## orthorhombic InS
Meep, on r²SCAN+U+rVV10 with the gap of HSE06 results
extinction ratio of the wire-grid polariser at a wavelength of 193 nm: 24.0 dB
pass-axis transmittance of the wire grid at 193 nm: 29 %

## Mg5Sn2 (P42/mnm)
Meep, on r²SCAN+rVV10 results
extinction ratio of the wire-grid polariser at a wavelength of 193 nm: 1.3 dB
pass-axis transmittance of the wire grid at 193 nm: 28 %